Calculated properties

| compound | space group | system | method | remark | result |
|---|---|---|---|---|---|
| C$_{12}$H$_{13}$NO$_{8}$ | P-1, triclinic | - | r²SCAN+rVV10 | - | m$_{h}$* (6° from b) 41 m_0 |
| SrCa2MoN4 | Pmn21 | - | PBEsol | doubtful: the pseudopotential, basis or grid may have caused an error | 589 nm reflectivity 20.77 %; refractive index at 589 nm 2.675; refractive index at 193 nm 1.816; extinction coefficient at 193 nm 1.740 |
| InSiTe | R-3m, rhombohedral | at 600 K | r²SCAN+rVV10 | - | lattice thermal conductivity along the a axis 8.7 W m⁻¹ K⁻¹; κ$_{lat}$ (b axis) 8.7 W m⁻¹ K⁻¹; κ$_{L}$ along c 0.91 W m⁻¹ K⁻¹ |
| GaCuBaF$_{6}$ | C2, monoclinic | p-type conduction | HSE06 with spin–orbit coupling | The holes are so heavy that they may hop rather than move in bands, which the calculation assumes | Seebeck coefficient at 900 K and a carrier concentration of 1e+18 cm⁻³ 813 μV K⁻¹; Seebeck coefficient at 900 K and a carrier concentration of 1e+19 cm⁻³ 615 μV K⁻¹; Seebeck coefficient at 900 K and a carrier concentration of 1e+20 cm⁻³ 416 μV K⁻¹; Seebeck coefficient at 900 K and a carrier concentration of 1e+21 cm⁻³ 212 μV K⁻¹ |
| Mg$_{7}$La$_{3}$Ge$_{4}$ | C2/m, monoclinic | - | r2SCAN | - | ε″ (interband, 0.5 eV) 46; ε″ (interband, 0.75 eV) 28; ε″ (interband, 1 eV) 33; ε″ (interband, 1.25 eV) 26; ε″ (interband, 1.5 eV) 25; ε″ (interband, 2 eV) 22 |
| TlLiP$_{2}$O$_{7}$ | P2$_{1}$, monoclinic | - | r2SCAN | - | ΔE$_{f}$ -2.09 eV atom⁻¹ |
| AgLi$_{2}$AsO$_{4}$ | I-42m, tetragonal | - | r2SCAN | - | V$_{zz}$ at the As nucleus -0.99 ×10²¹ V/m²; As quadrupolar asymmetry parameter η$_{Q}$ 0.00; unsigned quadrupole coupling constant (QCC) of As 7.42 MHz; maximum arsenic nuclear quadrupole resonance (NQR) frequency 3.71 MHz; V$_{zz}$ at the O nucleus 11.9 ×10²¹ V/m²; O quadrupolar asymmetry parameter η$_{Q}$ 0.14 |
| KAg2PS4 | I-42m | holes | HSE06 with spin–orbit coupling | - | Seebeck coefficient at 300 K and a carrier concentration of 1e+18 cm⁻³ 419 μV K⁻¹; Seebeck coefficient at 300 K and a carrier concentration of 1e+19 cm⁻³ 228 μV K⁻¹; Seebeck coefficient at 300 K and a carrier concentration of 1e+20 cm⁻³ 80 μV K⁻¹; Seebeck coefficient at 300 K and a carrier concentration of 1e+21 cm⁻³ 56 μV K⁻¹ |
| ZnBiO$_{2}$I | P2$_{1}$/m, monoclinic | - | r²SCAN+rVV10 | - | effective mass of electrons at an angle of 4° to the crystallographic a axis 0.54 m_0; m$_{e}$* at 4° from the ab-plane normal 0.90 m_0; effective electron mass in the b direction 1.1 m_0 |
| Mo$_{8}$P$_{5}$ | Pm, monoclinic | - | r2SCAN | - | T$_{c}$ assuming an effective Coulomb repulsion μ* of 0.10 4.5 K; T$_{c}$ assuming an effective Coulomb repulsion μ* of 0.16 1.9 K |
| PtTe | R-3m, rhombohedral | Pt–Te exchange defect, charge: 0 | r²SCAN+rVV10 | - | total energy change on exchanging the positions of two nearby atoms 2.46 eV |
| SnAu$_{2}$Th | Fm-3m, cubic | - | r2SCAN | - | modulus of rigidity (G) 17 GPa; E 48 GPa |